Calculated properties

Q: What does HSE06 give for triclinic ZnNiF<sub>4</sub> (space group P-1)?
A: The calculated min. direct gap is 5.45 eV.